Simulation summary

AlFeSr$_{2}$O$_{6}$ in Fm$\bar{3}$m
functional: r2SCAN+U
K/G: 1.42
longitudinal sound velocity v$_{L}$: 7.58 km/s
transverse wave speed c$_{T}$: 4.57 km/s
mean acoustic wave velocity: 5.05 km/s
T$_{Debye}$: 680 K
minimum phonon thermal conductivity: 1.9 W m-1 K-1

Cd$_{2}$GeSiAs$_{4}$ in I$\bar{4}$
functional: r2SCAN+rVV10
K/G: 2.07
longitudinal sound velocity v$_{L}$: 4.55 km/s
transverse wave speed c$_{T}$: 2.47 km/s
mean acoustic wave velocity: 2.75 km/s
T$_{Debye}$: 283 K
minimum phonon thermal conductivity: 0.63 W m-1 K-1

Be$_{22}$Tc in Fd$\bar{3}$m
functional: r2SCAN meta-GGA
remark: metallic, and in good metals electrons carry most of the heat
K/G: 0.85
longitudinal sound velocity v$_{L}$: 11.6 km/s
transverse wave speed c$_{T}$: 7.86 km/s
mean acoustic wave velocity: 8.58 km/s
T$_{Debye}$: 1265 K
minimum phonon thermal conductivity: 3.7 W m-1 K-1

C$_{20}$H$_{24}$CoN$_{14}$O$_{4}$ in P$\bar{1}$
functional: r2SCAN+rVV10
K/G: 2.87
longitudinal sound velocity v$_{L}$: 4.00 km/s
transverse wave speed c$_{T}$: 1.95 km/s
mean acoustic wave velocity: 2.19 km/s
T$_{Debye}$: 310 K
minimum phonon thermal conductivity: 0.99 W m-1 K-1

Al$_{3}$MnTi$_{2}$ in P6$_{3}$/mmc
functional: r2SCAN meta-GGA
remark: metallic, and in good metals electrons carry most of the heat
K/G: 1.19
longitudinal sound velocity v$_{L}$: 7.68 km/s
transverse wave speed c$_{T}$: 4.83 km/s
mean acoustic wave velocity: 5.32 km/s
T$_{Debye}$: 633 K
minimum phonon thermal conductivity: 1.5 W m-1 K-1

Zn12Sn in I4/mmm
functional: r2SCAN meta-GGA
remark: metallic, and in good metals electrons carry most of the heat
K/G: 2.50
longitudinal sound velocity v$_{L}$: 4.08 km/s
transverse wave speed c$_{T}$: 2.08 km/s
mean acoustic wave velocity: 2.33 km/s
T$_{Debye}$: 278 K
minimum phonon thermal conductivity: 0.73 W m-1 K-1

InPd$_{4}$Sc$_{3}$ in P4/mmm
functional: r2SCAN meta-GGA
remark: metallic, and in good metals electrons carry most of the heat
K/G: 3.31
longitudinal sound velocity v$_{L}$: 4.68 km/s
transverse wave speed c$_{T}$: 2.17 km/s
mean acoustic wave velocity: 2.45 km/s
T$_{Debye}$: 280 K
minimum phonon thermal conductivity: 0.74 W m-1 K-1

RhMgNaH$_{6}$ in F$\bar{4}$3m
functional: r2SCAN meta-GGA
K/G: 1.53
longitudinal sound velocity v$_{L}$: 5.54 km/s
transverse wave speed c$_{T}$: 3.27 km/s
mean acoustic wave velocity: 3.62 km/s
T$_{Debye}$: 524 K
minimum phonon thermal conductivity: 1.6 W m-1 K-1

AlHf$_{2}$Ge in P2$_{1}$/m
functional: r2SCAN meta-GGA
remark: metallic, and in good metals electrons carry most of the heat
K/G: 1.84
longitudinal sound velocity v$_{L}$: 4.74 km/s
transverse wave speed c$_{T}$: 2.66 km/s
mean acoustic wave velocity: 2.96 km/s
T$_{Debye}$: 333 K
minimum phonon thermal conductivity: 0.80 W m-1 K-1

AlRuCoFe in F$\bar{4}$3m
functional: r2SCAN meta-GGA
remark: metallic, and in good metals electrons carry most of the heat
K/G: 2.06
longitudinal sound velocity v$_{L}$: 6.46 km/s
transverse wave speed c$_{T}$: 3.51 km/s
mean acoustic wave velocity: 3.91 km/s
T$_{Debye}$: 504 K
minimum phonon thermal conductivity: 1.4 W m-1 K-1

Mg$_{2}$LaGe in P4/mmm
functional: r2SCAN meta-GGA
remark: metallic, and in good metals electrons carry most of the heat
K/G: 1.41
longitudinal sound velocity v$_{L}$: 4.69 km/s
transverse wave speed c$_{T}$: 2.83 km/s
mean acoustic wave velocity: 3.13 km/s
T$_{Debye}$: 320 K
minimum phonon thermal conductivity: 0.68 W m-1 K-1

quadruple perovskite Cr$_{4}$Cu$_{3}$CeO$_{12}$
functional: r2SCAN+U
K/G: 1.97
longitudinal sound velocity v$_{L}$: 7.83 km/s
transverse wave speed c$_{T}$: 4.31 km/s
mean acoustic wave velocity: 4.80 km/s
T$_{Debye}$: 670 K
minimum phonon thermal conductivity: 2.0 W m-1 K-1

AuAgIrLa$_{2}$ in P4/nmm
functional: r2SCAN meta-GGA
remark: metallic, and in good metals electrons carry most of the heat
K/G: 2.93
longitudinal sound velocity v$_{L}$: 3.23 km/s
transverse wave speed c$_{T}$: 1.56 km/s
mean acoustic wave velocity: 1.76 km/s
T$_{Debye}$: 178 K
minimum phonon thermal conductivity: 0.41 W m-1 K-1

cubic perovskite ZnAgF$_{3}$
functional: r2SCAN meta-GGA
K/G: 3.21
longitudinal sound velocity v$_{L}$: 4.81 km/s
transverse wave speed c$_{T}$: 2.25 km/s
mean acoustic wave velocity: 2.54 km/s
T$_{Debye}$: 324 K
minimum phonon thermal conductivity: 0.95 W m-1 K-1

Zn$_{2}$Rh$_{4}$HfGe in P4/mmm
functional: r2SCAN meta-GGA
remark: metallic, and in good metals electrons carry most of the heat
K/G: 2.65
longitudinal sound velocity v$_{L}$: 5.18 km/s
transverse wave speed c$_{T}$: 2.60 km/s
mean acoustic wave velocity: 2.91 km/s
T$_{Debye}$: 358 K
minimum phonon thermal conductivity: 0.98 W m-1 K-1

SrCuAl2Si in I4mm
functional: r2SCAN meta-GGA
remark: metallic, and in good metals electrons carry most of the heat
K/G: 1.32
longitudinal sound velocity v$_{L}$: 6.19 km/s
transverse wave speed c$_{T}$: 3.80 km/s
mean acoustic wave velocity: 4.19 km/s
T$_{Debye}$: 468 K
minimum phonon thermal conductivity: 1.1 W m-1 K-1

BaSrMgP2 in Cmc21
functional: r2SCAN+rVV10
K/G: 1.65
longitudinal sound velocity v$_{L}$: 4.55 km/s
transverse wave speed c$_{T}$: 2.64 km/s
mean acoustic wave velocity: 2.93 km/s
T$_{Debye}$: 286 K
minimum phonon thermal conductivity: 0.59 W m-1 K-1

Pd3AuGa4 in R3
functional: r2SCAN meta-GGA
remark: metallic, and in good metals electrons carry most of the heat
K/G: 2.51
longitudinal sound velocity v$_{L}$: 4.42 km/s
transverse wave speed c$_{T}$: 2.25 km/s
mean acoustic wave velocity: 2.53 km/s
T$_{Debye}$: 303 K
minimum phonon thermal conductivity: 0.81 W m-1 K-1

Cu$_{2}$CaF$_{6}$ in I4/mmm
functional: r2SCAN meta-GGA
K/G: 4.73
longitudinal sound velocity v$_{L}$: 5.24 km/s
transverse wave speed c$_{T}$: 2.13 km/s
mean acoustic wave velocity: 2.41 km/s
T$_{Debye}$: 312 K
minimum phonon thermal conductivity: 1.0 W m-1 K-1

G-phase Co$_{16}$Nb$_{6}$Ge$_{7}$
functional: r2SCAN meta-GGA
remark: metallic, and in good metals electrons carry most of the heat
K/G: 1.89
longitudinal sound velocity v$_{L}$: 6.25 km/s
transverse wave speed c$_{T}$: 3.48 km/s
mean acoustic wave velocity: 3.88 km/s
T$_{Debye}$: 495 K
minimum phonon thermal conductivity: 1.4 W m-1 K-1

Zn$_{2}$Rh$_{4}$FeMg in P4/mmm
functional: r2SCAN meta-GGA
remark: metallic, and in good metals electrons carry most of the heat
K/G: 2.16
longitudinal sound velocity v$_{L}$: 5.52 km/s
transverse wave speed c$_{T}$: 2.96 km/s
mean acoustic wave velocity: 3.30 km/s
T$_{Debye}$: 412 K
minimum phonon thermal conductivity: 1.1 W m-1 K-1

tetragonal TmPd2Si2 in No. 139
functional: r2SCAN meta-GGA
remark: metallic, and in good metals electrons carry most of the heat
K/G: 2.62
longitudinal sound velocity v$_{L}$: 5.02 km/s
transverse wave speed c$_{T}$: 2.52 km/s
mean acoustic wave velocity: 2.83 km/s
T$_{Debye}$: 330 K
minimum phonon thermal conductivity: 0.86 W m-1 K-1

Sr7SnP6 in Ibam
functional: r2SCAN+rVV10
K/G: 2.09
longitudinal sound velocity v$_{L}$: 4.44 km/s
transverse wave speed c$_{T}$: 2.40 km/s
mean acoustic wave velocity: 2.68 km/s
T$_{Debye}$: 253 K
minimum phonon thermal conductivity: 0.52 W m-1 K-1

Cu$_{2}$Sr$_{3}$O$_{5}$ in Immm
functional: r2SCAN meta-GGA
K/G: 1.75
longitudinal sound velocity v$_{L}$: 5.97 km/s
transverse wave speed c$_{T}$: 3.40 km/s
mean acoustic wave velocity: 3.78 km/s
T$_{Debye}$: 468 K
minimum phonon thermal conductivity: 1.2 W m-1 K-1